- tetragonal TiZnCu2S4 in No. 121: PBEsol+DMFT maximum long-time d-shell magnetic moment in the paramagnetic phase 0.000 μB, max. d-shell μ_inst 1.471 μB
- B2 NiAl in Pm-3m, Co substituting for Al, 1 in 16: PBEsol+DMFT maximum long-time d-shell magnetic moment in the paramagnetic phase 1.325 μB, max. d-shell μ_inst 1.738 μB
- RbCr5S8 in C2/m, +1.5% biaxial strain in the (001) plane: PBEsol+DMFT maximum long-time d-shell magnetic moment in the paramagnetic phase 3.089 μB, max. d-shell μ_inst 3.305 μB
- monoclinic V2ZnO6 in No. 5: PBEsol+DMFT maximum long-time d-shell magnetic moment in the paramagnetic phase 0.060 μB, max. d-shell μ_inst 1.468 μB